| Formula | Symmetry | Method | Absorption cross section per unit volume of a small sphere in water from 400 to 700 nm [μm²/μm³] | Absorption cross section per unit volume of a small sphere in water from 700 to 1350 nm [μm²/μm³] |
|---|---|---|---|---|
| UCo2Ge2 | I4/mmm | r2SCAN meta-GGA | 17 | 6.5 |
| NbBe12 | I4/mmm | r2SCAN meta-GGA | 15 | 5.5 |
| ThPaNi2As2 | #164 | r2SCAN meta-GGA | 13 | 4.8 |
| Ba2Rh2SnSi | #99 | r²SCAN+rVV10 | 20 | 7.8 |
| MgNi2Cu3 | #191 | r2SCAN meta-GGA | 18 | 5.8 |
| NbCoCuAl | #216 | r2SCAN meta-GGA | 12 | 3.3 |
| LaYCuAg | #99 | r2SCAN meta-GGA | 25 | 7.2 |
| SrIn2 | #74 | r2SCAN meta-GGA | 11 | 4.0 |
| YNi2Sn2 | I4/mmm | r2SCAN meta-GGA | 17 | 11 |
| Ti4ZnGaN2 | #187 | r2SCAN meta-GGA | 15 | 5.0 |
| TaMnNi2 | P4/mmm | r2SCAN meta-GGA | 9.0 | 3.4 |
| Mg4PdAgAu2 | R-3m | r2SCAN meta-GGA | 16 | 2.3 |
| Ta6RhPt5 | #71 | r2SCAN meta-GGA | 13 | 5.1 |
| Co2GaGe | #123 | r2SCAN meta-GGA | 18 | 8.6 |
| Pa2NpO6 | #164 | r²SCAN+U | 4.4 | 8.4 |
| GaZr4Se8 | #166 | r²SCAN+rVV10 | 14 | 2.8 |
| YSnOSe2 | #129 | r²SCAN+rVV10 | 8.0 | 18 |
| Nb10Ge6B | #162 | r2SCAN meta-GGA | 13 | 4.4 |
| AgScSbS4 | #74 | r2SCAN meta-GGA | 6.0 | 3.4 |
| Pt6Zn8Al | #148 | r2SCAN meta-GGA | 23 | 3.1 |
| EuCu6P2 | #123 | r2SCAN meta-GGA | 23 | 7.4 |
| CuIn2 | #15 | r2SCAN meta-GGA | 7.2 | 2.2 |
| CeGa2Al2 | I4/mmm | r2SCAN meta-GGA | 11 | 4.3 |
| AgGa2Al | #156 | r2SCAN meta-GGA | 5.2 | 1.1 |
| Ni5PtZn2 | #65 | r2SCAN meta-GGA | 18 | 3.8 |
| SrNi2Rh | R-3m | r2SCAN meta-GGA | 14 | 2.9 |
| Fe9Co7 | #221 | r2SCAN meta-GGA | 13 | 5.9 |
| MoRh2Al8 | Immm | r2SCAN meta-GGA | 8.7 | 4.7 |
| Ta2Co3Si | P63/mmc | r2SCAN meta-GGA | 11 | 4.4 |
| NiPt5Zn6 | P2/m | r2SCAN meta-GGA | 19 | 5.7 |
| LaFe4B | #191 | r2SCAN meta-GGA | 14 | 4.9 |
| Sr2Au4InGe3 | #115 | r2SCAN meta-GGA | 22 | 6.3 |